{"formula": "CuZrTiSe4", "sg": "Imma", "xc": "r2SCAN meta-GGA", "Zr quadrupolar coupling constant CQ (absolute value) [MHz]": 8.36, "max. NQR freq. (Zr) [MHz]": 2.46, "principal EFG component Vzz at the Ti site [×10²¹ V/m²]": 1.81, "EFG asymmetry parameter η at the Ti site": 0.72, "Ti quadrupolar coupling constant CQ (absolute value) [MHz]": 10.8, "max. NQR freq. (Ti) [MHz]": 2.19}